Calculated properties

At the r²SCAN level, monoclinic Pb$_{2}$YSbO$_{6}$ (C2/c) shows a highest phonon frequency ω$_{max}$ of 732 1/cm, a first moment of the normalized phonon density of states of 286 1/cm, an equivalent Debye temperature for the first phonon frequency moment of 549 K, a largest phonon band gap of 63 1/cm, a ZPVE of 53.2 meV/atom and a constant-volume specific heat capacity at 298 K of 0.285 J g⁻¹ K⁻¹.